Computed values

BaRh₂Sn₂ (P4/nmm) by r²SCAN → E_hull 22 meV atom⁻¹, cohesive energy 4.53 eV/atom, electronic density of states at the Fermi level N(E_F) 0.67 per eV per atom, Sommerfeld parameter γ from the bare DOS at E_F 7.90 mJ/(mol K²), density ρ 8.27 g/cm3, heat of formation with spin-orbit effects included -0.639 eV/atom
Ta₄ZnSi (I422) by r²SCAN → E_hull 12 meV atom⁻¹, cohesive energy 6.69 eV/atom, electronic density of states at the Fermi level N(E_F) 0.52 per eV per atom, Sommerfeld parameter γ from the bare DOS at E_F 7.38 mJ/(mol K²), density ρ 13.93 g/cm3, heat of formation with spin-orbit effects included -0.367 eV/atom
Ga₂AlTe₃ (C2/m) by r2SCAN+rVV10 → heat capacity C_v at 50 K 60.0 J/(mol K), heat capacity C_v at 100 K 102.0 J/(mol K), heat capacity C_v at 200 K 132.6 J/(mol K), heat capacity C_v at 298 K 141.0 J/(mol K), heat capacity C_v at 600 K 147.6 J/(mol K), heat capacity C_v at 1000 K 148.8 J/(mol K)
Sc₃CoNi₂ (P4/mmm) by r²SCAN → E_hull 4 meV atom⁻¹, cohesive energy 4.77 eV/atom, electronic density of states at the Fermi level N(E_F) 0.49 per eV per atom, Sommerfeld parameter γ from the bare DOS at E_F 7.02 mJ/(mol K²), density ρ 5.52 g/cm3